BaZnSnS4 (barium zinc tin sulfide) (Fdd2, no. 43), Sn-on-Zn antisite, crystallographic site 16b, atomic coordinates (0.11, 0.12, 0.75) by r2SCAN+rVV10 with HSE06 band edges (remark: further charges may be stable) → unpaired electrons (charge +2) 0.00, unpaired electrons (charge +1) 1, unpaired electrons (charge 0) 0.00
AgCuZnSiTe4 (I-4), Si vacancy by r2SCAN+rVV10 with HSE06 band edges (remark: further charges may be stable) → unpaired electrons (charge -1) 1
Hf3O3N2 (Cmcm, no. 63), Hf self-interstitial by r2SCAN with HSE06 band edges (remark: further charges may be stable) → unpaired electrons (charge +4) 0.00, unpaired electrons (charge +3) 1, unpaired electrons (charge +2) 0.00, unpaired electrons (charge +1) 1, unpaired electrons (charge 0) 0.00
ordered Ga0.75Al0.25P (P-43m, no. 215), P-on-Al antisite by r2SCAN with HSE06 band edges → unpaired electrons (charge +2) 0.00, unpaired electrons (charge +1) 1, unpaired electrons (charge 0) 0.00, unpaired electrons (charge -1) 1
B-Ta2O5 (C2/c), Au on Ta's site by r2SCAN with HSE06 band edges → unpaired electrons (charge -3) 1, unpaired electrons (charge -4) 0.00
Zn4O(AsO4)2 (P21/c), Mo on As's site, site 4e at 0.34 0.5 0.73 by r2SCAN with HSE06 band edges (remark: further charges may be stable) → unpaired electrons (charge +1) 0.00, unpaired electrons (charge 0) 1
Y3CuO6 (yttrium copper oxide) (P-1, no. 2), vacant O site, Wyckoff position 2i (0.48, 0.74, 0.98) by r2SCAN with HSE06 band edges (remark: further charges may be stable) → unpaired electrons (charge +2) 0.00, unpaired electrons (charge +1) 1
magnesium cyanamide (P63/mmc, no. 194), vacant Mg site by r2SCAN with HSE06 band edges (remark: further charges may be stable) → unpaired electrons (charge -1) 1, unpaired electrons (charge -2) 0.00
La4Al2O9 (lanthanum aluminum oxide) (P21/c, no. 14), substitutional F on the O site, at (0.43, 0, 0.11) on a 4e lattice site by r2SCAN with HSE06 band edges (remark: further charges may be stable) → unpaired electrons (charge +1) 0.00, unpaired electrons (charge 0) 1
MgZn3S4 (P-43m), Li on Mg's site by r2SCAN with HSE06 band edges → unpaired electrons (charge +1) 0.00, unpaired electrons (charge 0) 1, unpaired electrons (charge -1) 0.00
zircon-type hafnium orthosilicate, Hf self-interstitial by r2SCAN with HSE06 band edges → unpaired electrons (charge -3) 1
TeO3 (R-3c), interstitial Te by r2SCAN with HSE06 band edges → unpaired electrons (charge +6) 0.00, unpaired electrons (charge +5) 1, unpaired electrons (charge +4) 0.00, unpaired electrons (charge +3) 1
CaCo2O4 (Pnma), Ni on Co's site, site 4c at 0.06 0.25 0.39 by r2SCAN with HSE06 band edges → unpaired electrons (charge 0) 1, unpaired electrons (charge -1) 2
CdGa4Sb4Se (R3m), Se vacancy by r2SCAN+rVV10 with HSE06 band edges → unpaired electrons (charge 0) 0.00, unpaired electrons (charge -1) 1, unpaired electrons (charge -2) 0.00
Ag4P2S7 (C2/c, no. 15), vacant Ag site, 8f (0.04, 0.22, 0.05) by r2SCAN with HSE06 band edges → unpaired electrons (charge 0) 1, unpaired electrons (charge -1) 0.00
CaFe2O4-type strontium yttrium oxide, substitutional Zr on the Y site, 4c site (0.08, 0.25, 0.89) by r2SCAN with HSE06 band edges (remark: further charges may be stable) → unpaired electrons (charge +1) 0.00, unpaired electrons (charge 0) 1
magnesium selenite (Pnma, no. 62), substitutional Cl on the O site, 8d: 0.18, 0.08, 0.36 by r2SCAN with HSE06 band edges → unpaired electrons (charge +1) 0.00, unpaired electrons (charge 0) 1, unpaired electrons (charge -1) 0.00
Rb2Li14Pb3O14 (rubidium lithium lead oxide) (Immm, no. 71), substitutional Cr on the Li site, 8l Wyckoff site, x = 0, y = 0.35, z = 0.27 by r2SCAN with HSE06 band edges (remark: further charges may be stable) → unpaired electrons (charge +4) 1, unpaired electrons (charge +3) 2, unpaired electrons (charge +2) 3, unpaired electrons (charge +1) 4
Ga4SiO8 (C2/m, no. 12), O self-interstitial by r2SCAN with HSE06 band edges → unpaired electrons (charge +1) 1, unpaired electrons (charge 0) 0.00, unpaired electrons (charge -2) 0.00
B1 lead(II) telluride, Pb self-interstitial by r2SCAN+rVV10 with HSE06 band edges → unpaired electrons (charge +2) 0.00, unpaired electrons (charge +1) 1, unpaired electrons (charge 0) 0.00
BiScO4 (bismuth scandium oxide) (Cmmm, no. 65), O self-interstitial by r2SCAN with HSE06 band edges → unpaired electrons (charge +2) 0.00, unpaired electrons (charge +1) 1, unpaired electrons (charge 0) 0.00
Ca2TiO4 (calcium titanium oxide) (Pnma, no. 62), vacant Ca site, Wyckoff position 4a (0, 0, 0) by r2SCAN with HSE06 band edges (remark: further charges may be stable) → unpaired electrons (charge 0) 2, unpaired electrons (charge -1) 1, unpaired electrons (charge -2) 0.00
CdSnF6 (cadmium tin fluoride) (R-3, no. 148), substitutional Li on the Cd site by r2SCAN with HSE06 band edges (remark: further charges may be stable) → unpaired electrons (charge 0) 1, unpaired electrons (charge -1) 0.00
Sr5CaAl2O8F2 (Fmm2, no. 42), vacant Al site by r2SCAN with HSE06 band edges → unpaired electrons (charge -3) 0.00
tin niobate (C2/c, no. 15), substitutional In on the Sn site by r2SCAN with HSE06 band edges → unpaired electrons (charge +1) 0.00, unpaired electrons (charge 0) 1, unpaired electrons (charge -1) 0.00
Li4Ta3NbO12 (R3), Nb vacancy by r2SCAN with HSE06 band edges → unpaired electrons (charge +2) 1, unpaired electrons (charge +1) 0.00, unpaired electrons (charge 0) 1, unpaired electrons (charge -5) 0.00
SrMoN3 (P1), Si on N's site, site 1a at 0.65 0.38 0.68 by r2SCAN with HSE06 band edges → unpaired electrons (charge +3) 0.00, unpaired electrons (charge +2) 1, unpaired electrons (charge +1) 0.00
C-type dysprosia, W interstitial by r2SCAN with HSE06 band edges (remark: further charges may be stable) → unpaired electrons (charge 0) 0.00
ordered In0.25Al0.75Sb (P-43m, no. 215), vacant Al site by r2SCAN+rVV10 with HSE06 band edges (remark: further charges may be stable) → unpaired electrons (charge +1) 0.00, unpaired electrons (charge -1) 2, unpaired electrons (charge -2) 1, unpaired electrons (charge -3) 0.00
AgAlGe2O6 (C2/c, no. 15), substitutional N on the O site, 8f (0.15, 0.46, 0.47) by r2SCAN with HSE06 band edges (remark: further charges may be stable) → unpaired electrons (charge 0) 1, unpaired electrons (charge -1) 0.00
rutile titania (P42/mnm, no. 136), Na interstitial by r2SCAN with HSE06 band edges (remark: further charges may be stable) → unpaired electrons (charge +1) 0.00, unpaired electrons (charge 0) 1
Li8N2Se (I41md, no. 109), substitutional C on the N site by r2SCAN with HSE06 band edges → unpaired electrons (charge +3) 2, unpaired electrons (charge +2) 1, unpaired electrons (charge 0) 1, unpaired electrons (charge -1) 0.00